Q: What does MACE-MPA-0 (machine-learned potential) give for trigonal Zn₂Mg₂S₃Se in #156?
A: The volume of the conventional unit cell is 181.0 Å³ and the number of formula units Z is 1.

Q: What does DFT (PBEsol) give for monoclinic copper metaborate in #15 (remark: not the ground state)?
A: The volume of the conventional unit cell (Z = 4) is 222.7 Å³ and the volume per atom is 7.953 Å³.